| Formula | Symmetry | Theory | Remark | Result |
|---|---|---|---|---|
| CaAuAs | Amm2, #38 | r²SCAN+SOC | - | volume of the conventional unit cell 135.7 Å³; number of atoms in the cell 6 |
| Sr3V2O8 | R-3m | r²SCAN+D3(BJ)-ATM | - | unit-cell volume (hexagonal axes, 39 atoms) 542.8 Å³; volume per atom 13.92 Å³ |
| VCrP | P-31m | PBEsol | - | conventional cell volume 246.1 Å³; number of atoms in the cell 18; volume per atom 13.67 Å³ |
| Ti | P6/mmm, #191 | GFN1-xTB (tight binding) | - | unit-cell volume 54.78 Å³; number of atoms in the cell 3 |
| BeSO4 | Cc | PBE | - | unit cell volume 301.7 Å³; number of atoms in the cell 24 |
| SnCSi6 | Cm | r2SCAN | - | unit cell volume (16 atoms) 301.0 Å³ |
| Co6Pd | P-3m1 | MEAM (force field) | - | volume of the unit cell 163.9 Å³; number of atoms in the cell 14 |
| Na3LiBr3Cl | R3m | PBE | - | volume of the unit cell (hexagonal axes) 764.4 Å³; number of formula units Z 3 |
| AlMoO3(PO4) | P213, #198 | r²SCAN+rVV10 | - | volume of the conventional unit cell 541.2 Å³; number of atoms in the cell 40; volume per atom 13.53 Å³ |
| KCdAs | P63/mmc, #194 | r2SCAN | - | volume of the conventional unit cell (6 atoms) 178.7 Å³ |
| Cu2ZnSnS2Se2 | C2, #5 | HSE06 | - | cell volume 348.1 Å³; number of formula units Z 2 |
| Y2WN4 | Fddd | vdW-DF2 | - | cell volume (Z = 8) 893.9 Å³ |
| MgCdHg3ZnTe6 | P1, #1 | PET-OMAD-S (machine-learned potential) | - | volume of the unit cell (12 atoms) 397.4 Å³ |
| Mn2Pt3Ni3 | Cm, #8 | PET-OMat-S (machine-learned potential) | not the ground state | conventional cell volume 215.3 Å³; number of formula units Z 2 |
| Cd2Ta2O7 | Fd-3m, #227 | MACE-MPA-0 (machine-learned potential) | - | unit cell volume (Z = 8) 1167 Å³ |
| Zn4Mg3Se3Te4 | R3m, #160 | PBEsol | - | unit-cell volume (hexagonal axes, Z = 3) 1154 Å³ |
| Cs2AgTlCl2F4 | I4/mmm, #139 | r2SCAN | - | cell volume (Z = 2) 469.0 Å³; volume per atom 23.45 Å³ |
| HfTa4As4 | I4/m, #87 | r2SCAN | - | unit cell volume 341.6 Å³; number of atoms in the cell 18 |
| Cs2K3NaH4Br2 | Amm2 | PBEsol | - | volume of the conventional unit cell 753.6 Å³; number of formula units Z 2 |
| Mg3ZnO4 | Pm | SevenNet-0 (machine-learned potential) | - | unit cell volume 196.9 Å³; number of formula units Z 2 |
| Mg3Rh3As | R-3m, #166 | r2SCAN | - | unit cell volume (hexagonal axes, 21 atoms) 336.4 Å³ |
| LiPtSb2 | P-3m1, #164 | r²SCAN+rVV10 | - | cell volume (4 atoms) 84.32 Å³ |
| Sr3InSn3 | C2/m, #12 | r2SCAN | - | unit-cell volume (Z = 4) 925.7 Å³ |
| KNaAgSb | P21/m, #11 | r²SCAN+rVV10 | - | unit cell volume (Z = 2) 235.4 Å³ |